Simulation summary

With r²SCAN, we obtain for monoclinic C16Cl6PdRb4 (Cm) a mass per unit volume of 2.72 g/cm^3, a formation energy ΔE_cp relative to the most competing phases of 28 meV/atom and a cohesive energy of 5.79 eV atom⁻¹.

Calculations on Ta substituting for Zr in monoclinic ZrO2 (P21/c) (25% Ta) with LDA (remark: doubtful) yield a net spin magnetization integrated over the cell of 0.001 μ_B and a largest atomic spin magnetic moment of 0.000 μ_B.

With DD-RSH-CAM with spin-orbit coupling, we obtain for trigonal CaHg2I2 (P-3m1) a computed DD-RSH-CAM direct–fundamental gap difference E_g,dir − E_g of 1.01 eV.

Calculations on scheelite-type CaMoO4 (I41/a) with r²SCAN yield a magnetization M of 0.00 μB per atom.